Simulation summary

crystal, symmetry, method, CIE 1976 lightness, redness (a*), b*, CIELAB chroma C*
Cu6TiNbTe8, #115, r2SCAN+rVV10, 71, -5, 9, 10
Pd2Pt5Sn, Pbam, DFT-r2SCAN, 85, 0.00, 4, 5
V3Se4, #12, DFT-r2SCAN, 65, 1, -1, 1
Th4Sb2AsP, #10, r2SCAN+rVV10, 63, -5, -6, 7